Calculated properties

trigonal Hf3TaV8 (space group #156) was studied in r²SCAN, where its formation enthalpy equals 0.00 eV atom⁻¹.
trigonal In5AlP4As2 (space group #156) was studied in PET-MAD-S 1.6 (machine-learned potential), where its lowest zone-center optical phonon frequency (negative if imaginary) equals 32.39 cm⁻¹.